Simulation summary

With r2SCAN meta-GGA, we obtain for MoSi5C6 (space group No. 156) a lowest q = 0 optical phonon frequency ν_opt (minus sign if imaginary) of 94.26 cm^-1.

With r2SCAN meta-GGA, we obtain for Cd4BeSeTe4 (space group No. 160) a lowest q = 0 optical phonon frequency ν_opt (minus sign if imaginary) of 22.18 cm^-1.

With SG4, we obtain for CdAg2GeSeTe3 (space group No. 8) (under uniaxial strain of +1% in the [100] direction) a lowest q = 0 optical phonon frequency ν_opt (minus sign if imaginary) of 23.41 cm^-1.

Calculations on LiNaK2SSe (space group No. 25) (+0.5% (100) biaxial strain) with DFT (PBEsol) yield a lowest q = 0 optical phonon frequency ν_opt (minus sign if imaginary) of 77.87 cm^-1, a one-third of the trace of the high-frequency dielectric tensor of 3.830 and a static refractive index n(0) averaged over directions of 1.957.

With r2SCAN meta-GGA, we obtain for SnZnCu2SeTe3 (space group No. 8) (+3% (001) biaxial strain) a lowest q = 0 optical phonon frequency ν_opt (minus sign if imaginary) of 54.43 cm^-1.

Calculations on InBi (indium bismuthide) (space group No. 129) (strained +2.25% in shear between [100] and [001]) with HSE06 hybrid DFT yield a lowest q = 0 optical phonon frequency ν_opt (minus sign if imaginary) of 41.56 cm^-1.

Calculations on Ti2ScPbBa2O9 (space group No. 164) with DFT-LDA yield a lowest q = 0 optical phonon frequency ν_opt (minus sign if imaginary) of -56.39 cm^-1.

With rigid-ion Morse (force field), we obtain for GdScO3 (gadolinium scandate) (space group No. 62) (under uniaxial strain of -2% in the [001] direction) a lowest q = 0 optical phonon frequency ν_opt (minus sign if imaginary) of 69.77 cm^-1.

Calculations on Cs2Ca2SbBi (space group P4mm) with SevenNet-0 (machine-learned potential) (remark: doubtful: it relaxed to a cell whose proportions differ from the given one's by over 8%) yield a lowest q = 0 optical phonon frequency ν_opt (minus sign if imaginary) of 46.26 cm^-1.

With HSE06 hybrid DFT, we obtain for Ti2Ru3Ga (space group P4/mmm) a lowest q = 0 optical phonon frequency ν_opt (minus sign if imaginary) of 119.2 cm^-1.

Calculations on Zn5CaO6 (space group No. 21) with DFT (PBEsol) yield a lowest q = 0 optical phonon frequency ν_opt (minus sign if imaginary) of 108.4 cm^-1.

Calculations on V2Ta Laves phase (space group No. 227) (-3% uniaxial deformation along [110], cell otherwise fixed) with PET-OMat-S (machine-learned potential) yield a lowest q = 0 optical phonon frequency ν_opt (minus sign if imaginary) of 152.7 cm^-1.